With HSE06+SOC, we obtain for mobile holes (h⁺) in TaInSr<sub>2</sub>O<sub>6</sub> (C2/m) a thermopower S with 1e+18 carriers/cm³ at 600 K of 826 uV/K, a thermopower S with 1e+19 carriers/cm³ at 600 K of 628 uV/K, a thermopower S with 1e+20 carriers/cm³ at 600 K of 430 uV/K and a thermopower S with 1e+21 carriers/cm³ at 600 K of 236 uV/K.